Calculated properties

- Sr2Am(PO4)2 (space group R-3m): r2SCAN site-projected magnetic moment of Am 6.42 Bohr magnetons
- B2CTe (space group I-42d): r2SCAN computed bandgap 0.45 eV
- molybdenum phosphide (space group P3m1), bismuth-for-molybdenum substitution, 1/18 substitution: OFR2 (remark: doubtful: it includes the strain energy of another functional's geometry) substitutional energy 5.70 eV
- BaCaPb (space group Pnma): r2SCAN electron polaron coupling constant α 0.578, electron polaron binding energy Ep 7.1 meV, electron polaron effective mass 0.35 m0, αh 0.760, hole polaron binding energy 9.4 meV, h⁺ polaron eff. mass 0.65 m0
- MgHf2Rh4Zn (space group R-3m), (01-18) surface, top layer MgHf2Rh4Zn, then MgHf2Rh4Zn: r2SCAN surface relaxation Δz of the outer Hf atoms (relative to the slab center, outward positive) -0.08 Å, surface relaxation Δz of the outer Rh atoms (relative to the slab center, outward positive) -0.11 Å, surface relaxation Δz of the outer Zn atoms (relative to the slab center, outward positive) 0.11 Å, surface relaxation Δz of the outer Mg atoms (relative to the slab center, outward positive) 0.34 Å
- NiCu2Al4 (space group I4/mmm): r2SCAN cell volume per atom 13.8 A^3/atom
- Rb3NdDy2S6 (space group C2/m): r2SCAN+rVV10 average atomic basin volume of rubidium from Bader analysis 27.3 Å^3, average atomic basin volume of neodymium from Bader analysis 19.1 Å^3, average atomic basin volume of dysprosium from Bader analysis 15.9 Å^3, average atomic basin volume of sulfur from Bader analysis 33.0 Å^3
- MoPdPt14 (space group P4/mmm): r2SCAN mean imaginary part of the interband dielectric function from 800 to 2500 nm 95
- Y4N2S3 (space group C2/m), at a temperature of 300 K: r2SCAN median heat-carrier speed in the most thermally conductive direction 2.4 km s⁻¹, median phonon lifetime (heat-carrying modes, κ_max direction) 16 ps
- Ta4ZnGe (space group P4/mcc): r2SCAN ε′(633 nm) 8.1, dielectric loss factor ε″ at 633 nm wavelength 24
- KPmSe2 (space group R-3m): r2SCAN+rVV10 average net Bader charge per K atom 0.80 e, average net Bader charge per Pm atom 1.88 e, average net Bader charge per Se atom -1.34 e
- Ru(CO)6(BF4)2 (space group I4/m), recoil-free γ-ray resonance absorption by ruthenium-99: r2SCAN+rVV10 isomer shift (IS) at the Ru site relative to Ru metal -0.01 mm/s, electric quadrupole interaction parameter eQV_zz for ruthenium 0.03 mm/s, zz component of the Ru electric-field-gradient tensor in its principal axis system 0.43 ×10²¹ V/m², Ru quadrupolar asymmetry parameter ηQ 0.00